Rb₄SnO₄ (P1̄) by the Bethe-Salpeter equation (on r2SCAN's bands) → Bethe-Salpeter binding energy E_b of the first singlet exciton 0.903 eV, first bright exciton energy above S_1 249 meV, E(first non-dark singlet) − E(S_1) 59 meV, total oscillator strength density of the lowest-lying bright exciton 0.80 per nm³, oscillator strength of the first bright exciton along its strongest polarization direction 2.4 per nm³, singlet–triplet energy gap ΔE_ST 245.4 meV